Within DFT-PBE, In2GaAl4P7 (Imm2) is found to have a unit-cell volume of 624.2 Å³ and a number of atoms in the cell of 28.
the Na-Ti-Hg compound NaTiHg (P21/m) was studied in DFT (r2SCAN), where its unit-cell volume (72 atoms) equals 1644 Å³.
Within r2SCAN+D4, Zn4HgSTe4 (R3m) is found to have a unit-cell volume (hexagonal axes) of 828.8 Å³ and a number of formula units Z of 3.
Within r2SCAN+rVV10, potassium cadmium antimonide (KCd2Sb2) (I4/mmm) is found to have a unit-cell volume of 299.0 Å³ and a number of formula units Z of 2.